Calculated properties

HSE06+SOC run on MgOs₃B₄ (Cmcm, No. 63) finished: Seebeck coefficient Sa of the undoped material at 300 K = -3 μV K⁻¹, Seebeck coefficient Sa of the undoped material at 600 K = -5 μV K⁻¹, Seebeck coefficient Sa of the undoped material at 900 K = -6 μV K⁻¹, thermoelectric power of the undoped crystal parallel to the b axis at 300 K = 5 μV K⁻¹, thermoelectric power of the undoped crystal parallel to the b axis at 600 K = 11 μV K⁻¹, thermoelectric power of the undoped crystal parallel to the b axis at 900 K = 17 μV K⁻¹
HSE06+SOC run on wurtzite BP finished: S (undoped, 900 K) = -184 μV K⁻¹